DFT results

compound & symmetry & theory & lowest optical phonon frequency at Γ (imaginary shown as negative) [cm-1] \\
\hline
IrCsSe$_{2}$ & P$\bar{3}$m1, #164 & SevenNet-l3i5 (machine-learned potential) & 46.67 \\